{"compound": "Sr3MoSe6", "space_group": "C2/m", "method": "PET-MAD-S 1.6 (machine-learned potential)", "lowest optical phonon at the zone centre (negative if imaginary) [cm⁻¹]": -37.34}
{"compound": "Li₂ZnSnS₃Se", "space_group": "P1, triclinic", "method": "DFT (PBEsol)", "lowest optical phonon at the zone centre (negative if imaginary) [cm⁻¹]": 80.10, "mean electronic relative permittivity": 5.534, "long-wavelength refractive index (mean over directions)": 2.352}
{"compound": "Cs2ZrCl6", "space_group": "P-3m1", "system": "+1.5% uniaxial strain along [1-100]", "method": "PET-OMAD-S (machine-learned potential)", "lowest optical phonon at the zone centre (negative if imaginary) [cm⁻¹]": 41.18}
{"compound": "Cu2ZnSiSe2Te2", "space_group": "Fmm2", "system": "+2% uniaxial strain along [001]", "method": "DFT (PBEsol)", "lowest optical phonon at the zone centre (negative if imaginary) [cm⁻¹]": 51.89}
{"compound": "Sn₃S₅Te", "space_group": "P3m1, trigonal", "system": "in the Zr₃S₅Te lattice", "method": "rVV10", "lowest optical phonon at the zone centre (negative if imaginary) [cm⁻¹]": 20.93}
{"compound": "ScC₃O₆H₃", "space_group": "R3m, rhombohedral", "system": "in the YC₃O₆H₃ lattice", "method": "r2SCAN meta-GGA", "lowest optical phonon at the zone centre (negative if imaginary) [cm⁻¹]": 138.2, "mean electronic relative permittivity": 3.219, "long-wavelength refractive index (mean over directions)": 1.794, "birefringence (extraordinary less ordinary index)": -0.114}
{"compound": "SnPb₂CGe₂", "space_group": "I-4m2, tetragonal", "system": "sheared by +1.8% between the [001] and [110] axes", "method": "r2SCAN meta-GGA", "lowest optical phonon at the zone centre (negative if imaginary) [cm⁻¹]": 39.98}
{"compound": "BaSrZnF₆ (barium strontium zinc fluoride)", "space_group": "Imm2, orthorhombic", "method": "DFT (PBEsol)", "lowest optical phonon at the zone centre (negative if imaginary) [cm⁻¹]": -130.9, "mean electronic relative permittivity": 2.538, "long-wavelength refractive index (mean over directions)": 1.593}
{"compound": "L21 GdPd₂In", "system": "(001) in-plane biaxial strain of +2%, no out-of-plane cell relaxation", "method": "r2SCAN meta-GGA", "lowest optical phonon at the zone centre (negative if imaginary) [cm⁻¹]": 54.13}
{"compound": "KBi₂NbO₆ (potassium bismuth niobium oxide)", "space_group": "C2/m, monoclinic", "method": "DFT (PBEsol)", "lowest optical phonon at the zone centre (negative if imaginary) [cm⁻¹]": 28.66, "mean electronic relative permittivity": 5.327, "long-wavelength refractive index (mean over directions)": 2.308}
{"compound": "HfZrNi₄B₄ (hafnium zirconium nickel boride)", "space_group": "Cmmm, orthorhombic", "system": "sheared by +2.4% between the [001] and [010] axes", "method": "DFT (PBEsol)", "lowest optical phonon at the zone centre (negative if imaginary) [cm⁻¹]": 146.7}
{"compound": "CsRbO₂ (cesium rubidium oxide)", "space_group": "Imm2, orthorhombic", "method": "DFT (PBEsol)", "lowest optical phonon at the zone centre (negative if imaginary) [cm⁻¹]": 78.86, "mean electronic relative permittivity": 3.039, "long-wavelength refractive index (mean over directions)": 1.743}
{"compound": "Ca₂BiSb₂ (calcium bismuth antimonide)", "space_group": "Immm, orthorhombic", "method": "BEEF-vdW", "lowest optical phonon at the zone centre (negative if imaginary) [cm⁻¹]": 45.38}
{"compound": "ramsdellite titanium(IV) oxide", "space_group": "Pnma, orthorhombic", "system": "at p = 10 GPa", "method": "rigid-ion Morse (force field)", "lowest optical phonon at the zone centre (negative if imaginary) [cm⁻¹]": 81.86}
{"compound": "CdZn4SeTe4", "space_group": "R3m", "system": "-1.2% biaxial strain in the (10-10) plane", "method": "r2SCAN meta-GGA", "lowest optical phonon at the zone centre (negative if imaginary) [cm⁻¹]": 25.15}
{"compound": "TaAu₆Sb (tantalum gold antimonide)", "space_group": "P4/mmm, tetragonal", "method": "MACE-MPA-0 (machine-learned potential)", "lowest optical phonon at the zone centre (negative if imaginary) [cm⁻¹]": 18.48}
{"compound": "NiPt intermetallic", "space_group": "R-3m, rhombohedral", "system": "(10-10)-plane biaxial strain: +1.5%", "method": "DFT (PBEsol)", "lowest optical phonon at the zone centre (negative if imaginary) [cm⁻¹]": 126.9}
{"compound": "Sr₂CaMg₃ intermetallic", "space_group": "P4/mmm, tetragonal", "method": "DFT (PBEsol)", "lowest optical phonon at the zone centre (negative if imaginary) [cm⁻¹]": 68.62, "resistivity from phonons at 300 K (in the basal plane) [μΩ cm]": 19.27, "resistivity from phonons at 300 K (along c) [μΩ cm]": 21.69, "electron-phonon coupling constant λ": 0.305, "electrons' mean free path at 300 K [nm]": 8.200}
{"compound": "B₂NP", "space_group": "R3m, rhombohedral", "method": "HSE06 hybrid DFT", "lowest optical phonon at the zone centre (negative if imaginary) [cm⁻¹]": 201.8}
{"compound": "platinum(IV) selenide", "space_group": "R-3m, rhombohedral", "system": "at p = 2 GPa", "method": "r2SCAN+D3(BJ)", "lowest optical phonon at the zone centre (negative if imaginary) [cm⁻¹]": 180.2}
{"compound": "Hf3Co", "space_group": "P4/mmm", "method": "HSE06 hybrid DFT", "lowest optical phonon at the zone centre (negative if imaginary) [cm⁻¹]": 74.41}
{"compound": "Pt₃Cu₅ intermetallic", "space_group": "Cmmm, orthorhombic", "method": "PET-MAD-S 1.6 (machine-learned potential)", "lowest optical phonon at the zone centre (negative if imaginary) [cm⁻¹]": 72.84}
{"compound": "CuAgSn intermetallic", "space_group": "P4/nmm, tetragonal", "method": "BEEF-vdW", "lowest optical phonon at the zone centre (negative if imaginary) [cm⁻¹]": 50.69}
{"compound": "Mn₂PtGe (manganese platinum germanide)", "space_group": "P4/mmm, tetragonal", "system": "[100] axis strained uniaxially by -2.4%", "method": "r2SCAN meta-GGA", "lowest optical phonon at the zone centre (negative if imaginary) [cm⁻¹]": 100.5}